DFT results

[r2SCAN+rVV10] PdRhO2 [R-3m]: bandwidth of hyperbolic dispersion = 0.56 eV, C* = 3, perceptual lightness L* = 66, a* = 3, CIELAB yellow-blue coordinate b* = 1, lowest of the three principal plasma energies = 0.25 eV
[r2SCAN+rVV10] Zr-Re-Ru-Al compound ZrReRuAl [F-43m]: bandwidth of hyperbolic dispersion = 0.00 eV, C* = 9, perceptual lightness L* = 72, a* = -3, CIELAB yellow-blue coordinate b* = -9, lowest of the three principal plasma energies = 5.28 eV
[DFT (r2SCAN)] Na-Pd-Ga compound NaPdGa [Pnma]: bandwidth of hyperbolic dispersion = 0.00 eV, C* = 7, perceptual lightness L* = 85, a* = 1, CIELAB yellow-blue coordinate b* = 7, lowest of the three principal plasma energies = 3.98 eV
[r2SCAN+rVV10] gold gallium antimonide Au5Ga4Sb3 [R-3m]: bandwidth of hyperbolic dispersion = 0.00 eV, C* = 2, perceptual lightness L* = 91, a* = 1, CIELAB yellow-blue coordinate b* = 2, lowest of the three principal plasma energies = 4.60 eV
[DFT (r2SCAN)] Sr-Rh-Sn compound SrRhSn2 [Cmcm]: bandwidth of hyperbolic dispersion = 0.00 eV, C* = 1, perceptual lightness L* = 69, a* = 1, CIELAB yellow-blue coordinate b* = -1, lowest of the three principal plasma energies = 3.49 eV
[DFT (r2SCAN)] Lu-Pd-Cu-Al compound Lu3Pd2CuAl3 [P-62m]: bandwidth of hyperbolic dispersion = 0.00 eV, C* = 4, perceptual lightness L* = 79, a* = -3, CIELAB yellow-blue coordinate b* = 2, lowest of the three principal plasma energies = 3.93 eV
[DFT (r2SCAN)] BaCaNi4P4 [P4/mmm]: bandwidth of hyperbolic dispersion = 0.00 eV, C* = 12, perceptual lightness L* = 69, a* = -11, CIELAB yellow-blue coordinate b* = 4, lowest of the three principal plasma energies = 2.36 eV
[DFT (r2SCAN)] CaPdSn [F-43m]: bandwidth of hyperbolic dispersion = 0.00 eV, C* = 7, perceptual lightness L* = 64, a* = 6, CIELAB yellow-blue coordinate b* = -3, lowest of the three principal plasma energies = 5.27 eV
[DFT (r2SCAN)] Ba-Cd-Sn compound BaCd2Sn2 [I4/mmm]: bandwidth of hyperbolic dispersion = 0.27 eV, C* = 0.00, perceptual lightness L* = 79, a* = 0.00, CIELAB yellow-blue coordinate b* = 0.00, lowest of the three principal plasma energies = 2.80 eV
[DFT (r2SCAN)] Lu2Ni3B6 [Cmmm]: bandwidth of hyperbolic dispersion = 0.00 eV, C* = 6, perceptual lightness L* = 78, a* = 4, CIELAB yellow-blue coordinate b* = 5, lowest of the three principal plasma energies = 2.79 eV
[DFT (r2SCAN)] Y-Pt-Zn compound Y2PtZn [Fm-3m]: bandwidth of hyperbolic dispersion = 0.00 eV, C* = 17, perceptual lightness L* = 67, a* = 13, CIELAB yellow-blue coordinate b* = 11, lowest of the three principal plasma energies = 4.13 eV
[DFT (r2SCAN)] barium aluminum silicide BaAl3Si [I4mm]: bandwidth of hyperbolic dispersion = 0.00 eV, C* = 3, perceptual lightness L* = 81, a* = 0.00, CIELAB yellow-blue coordinate b* = -3, lowest of the three principal plasma energies = 2.68 eV
[r2SCAN+rVV10] ZrTiRh [I4mm]: bandwidth of hyperbolic dispersion = 0.00 eV, C* = 7, perceptual lightness L* = 84, a* = -4, CIELAB yellow-blue coordinate b* = 5, lowest of the three principal plasma energies = 3.15 eV
[DFT (r2SCAN)] yttrium gallium carbide YGaC3 [P6/mmm]: bandwidth of hyperbolic dispersion = 0.00 eV, C* = 4, perceptual lightness L* = 76, a* = -2, CIELAB yellow-blue coordinate b* = 3, lowest of the three principal plasma energies = 2.73 eV
[DFT (r2SCAN)] palladium selenide Pd4Se [P-421c]: bandwidth of hyperbolic dispersion = 0.00 eV, C* = 4, perceptual lightness L* = 75, a* = 4, CIELAB yellow-blue coordinate b* = 3, lowest of the three principal plasma energies = 2.31 eV
[DFT (r2SCAN)] Ta2NbAlB8 [P6/mmm]: bandwidth of hyperbolic dispersion = 0.00 eV, C* = 7, perceptual lightness L* = 79, a* = 2, CIELAB yellow-blue coordinate b* = 6, lowest of the three principal plasma energies = 4.95 eV
[DFT (r2SCAN)] barium bismuth antimonide BaBi2Sb [P42/mmc]: bandwidth of hyperbolic dispersion = 0.00 eV, C* = 2, perceptual lightness L* = 79, a* = 0.00, CIELAB yellow-blue coordinate b* = 2, lowest of the three principal plasma energies = 2.80 eV
[DFT (r2SCAN)] Li2MgIn [Fm-3m]: bandwidth of hyperbolic dispersion = 0.00 eV, perceptual lightness L* = 87, lowest of the three principal plasma energies = 6.72 eV
[DFT (r2SCAN)] strontium magnesium phosphide SrMg3P [Pm-3m]: bandwidth of hyperbolic dispersion = 0.00 eV, C* = 10, perceptual lightness L* = 84, a* = 0.00, CIELAB yellow-blue coordinate b* = 10, lowest of the three principal plasma energies = 3.66 eV
[DFT (r2SCAN)] Li-Ca-Cd compound LiCaCd [Imma]: bandwidth of hyperbolic dispersion = 0.00 eV, C* = 3, perceptual lightness L* = 90, a* = -2, CIELAB yellow-blue coordinate b* = 2, lowest of the three principal plasma energies = 4.69 eV
[DFT (r2SCAN)] Pd-Pb compound PdPb2 [Fm-3m]: bandwidth of hyperbolic dispersion = 0.00 eV, C* = 18, perceptual lightness L* = 93, a* = -4, CIELAB yellow-blue coordinate b* = 18, lowest of the three principal plasma energies = 7.26 eV
[DFT (r2SCAN)] yttrium bismuth telluride YBi2Te [Cmcm]: bandwidth of hyperbolic dispersion = 0.31 eV, C* = 4, perceptual lightness L* = 82, a* = -1, CIELAB yellow-blue coordinate b* = 4, lowest of the three principal plasma energies = 1.19 eV
[DFT (r2SCAN)] 1T-TaS2: bandwidth of hyperbolic dispersion = 0.50 eV, C* = 24, perceptual lightness L* = 70, a* = -3, CIELAB yellow-blue coordinate b* = 24, lowest of the three principal plasma energies = 1.44 eV
[DFT (r2SCAN)] Ba-Hg-Sn compound BaHgSn [P63/mmc]: bandwidth of hyperbolic dispersion = 0.00 eV, C* = 10, perceptual lightness L* = 73, a* = 7, CIELAB yellow-blue coordinate b* = 7, solar absorptance α_s (flat surface) = 49 %